First-principles data

1. CdCl₂ in #166: DFT-LDA volume of the conventional unit cell (hexagonal axes, Z = 3) 209.4 Å³
2. B2 MnZn: AM05 conventional cell volume (Z = 1) 25.80 Å³
3. Na₂UO₄ in #55: r²SCAN cell volume (14 atoms) 193.5 Å³
4. Sn3Ge4Si3 in Imm2: GFN1-xTB (tight binding) cell volume 519.3 Å³, number of formula units Z 2
5. ScAlGa₂O₆ in #146: GGA-PBEsol unit cell volume (hexagonal axes) 297.4 Å³, number of atoms in the cell 30
6. TiPdGe in P-62m: CHGNet 0.3.0 (machine-learned potential) unit cell volume (9 atoms) 143.0 Å³
7. BiMnO(BO3) in Pnma: r2SCAN+U unit cell volume (Z = 4) 372.4 Å³
8. CdZn₃As₂Cl₂ in #26: r2SCAN+rVV10 cell volume V 375.5 Å³, number of formula units Z 2
9. Co₂Pt in #164: EAM (force field) volume of the unit cell 37.14 Å³, number of formula units Z 1
10. NiRh₂Zn₈ in #71: r²SCAN cell volume V (Z = 2) 299.9 Å³
11. orthorhombic MgSiN₂: HSE unit cell volume (Z = 4) 169.1 Å³, volume per atom 10.57 Å³
12. TaPd₂ in #71: DFT-LDA unit cell volume (Z = 2) 89.42 Å³
13. EuMg₅ in #191: MACE-MPA-0 (machine-learned potential) volume of the conventional unit cell 162.4 Å³, number of formula units Z 1
14. Mg₃Hg₃S₄Se₂ in #156: GGA-PBEsol unit-cell volume (12 atoms) 302.1 Å³
15. Ge in #65: MACE-MPA-0 (machine-learned potential) unit cell volume (2 atoms) 39.15 Å³, volume per atom 19.58 Å³
16. YNi₂Sb in #194: GGA-PBEsol cell volume V 135.9 Å³, number of atoms in the cell 8, volume per atom 16.98 Å³
17. Mg₂CuGaSe₄ in #121: PET-OMAD-S (machine-learned potential) unit cell volume (16 atoms) 379.7 Å³
18. Sn₇Si in #115: PET-OMat-S (machine-learned potential) conventional cell volume 276.0 Å³, number of formula units Z 1
19. Sc₂ZrNi₂ in #127: r²SCAN volume of the unit cell 179.7 Å³, number of formula units Z 2, volume per atom 17.97 Å³
20. SrGaN in #129: r²SCAN volume of the unit cell (6 atoms) 112.1 Å³
21. Sn₃SiS₆ in #146: rev-vdW-DF2 unit cell volume (hexagonal axes) 703.0 Å³, number of formula units Z 3
22. Fe₄ZnGaN₂ in #187: GGA-PBEsol (remark: doubtful: it relaxed to a cell whose proportions differ from the given one's by over 8%) unit cell volume 82.55 Å³, number of atoms in the cell 8, volume per atom 10.32 Å³
23. Sn₂GeSi₅ in #44: SevenNet-l3i5 (machine-learned potential) cell volume V 780.4 Å³, number of atoms in the cell 32
24. TiN in #189: GGA-PBEsol cell volume V (Z = 3) 61.77 Å³
25. TiNbAs₂Cl₂ in #10: SevenNet-l3i5 (machine-learned potential) unit cell volume 124.9 Å³, number of atoms in the cell 6, volume per atom 20.82 Å³
26. euclase (BeAlSiO₄(OH)): LAK unit cell volume 313.9 Å³, number of formula units Z 4
27. Sm₂Ti₂O₅S₂ in #139: BLYP unit cell volume (Z = 2) 355.1 Å³, volume per atom 16.14 Å³
28. Bi₂Mn₁₃Al₄Si₂O₂₈ in #12: r2SCAN+U conventional cell volume (Z = 2) 1159 Å³
29. BaLaPt₂ in #123: r²SCAN unit cell volume 105.2 Å³, number of formula units Z 1, volume per atom 26.31 Å³
30. Ca₂ZrPbO₆ in #123: TPSS unit cell volume (10 atoms) 146.2 Å³
31. SrPdSn₃ in #107: r²SCAN conventional cell volume 263.4 Å³, number of formula units Z 2
32. ZrTa2N in P4/nmm: PET-MAD-S 1.6 (machine-learned potential) unit-cell volume 122.2 Å³, number of atoms in the cell 8